Simulation summary

Task: estimate the r2SCAN result for La2Sc3O7 [C2/m].
Answer: ΔR between polarizations at 633 nm 8 points, imaginary part of the interband dielectric function averaged over 800–2500 nm 4.1, mean absorption cross section per unit volume of a small sphere in water at wavelengths from 700 to 1350 nm 21.2 μm² per μm³ and mean absorption cross section per unit volume of a small sphere in water at wavelengths from 400 to 700 nm 2.9 μm² per μm³

Q: What does r2SCAN give for Hf5Mg3N8 [No. 166]?
A: The ΔR between polarizations at 633 nm is 5 points, the imaginary part of the interband dielectric function averaged over 800–2500 nm is 1.8, the mean absorption cross section per unit volume of a small sphere in water at wavelengths from 700 to 1350 nm is 33.5 μm² per μm³ and the mean absorption cross section per unit volume of a small sphere in water at wavelengths from 400 to 700 nm is 6.7 μm² per μm³.

Q: What does r²SCAN+rVV10 give for Sn4Se4I [I4/m]?
A: The ΔR between polarizations at 633 nm is 11 points.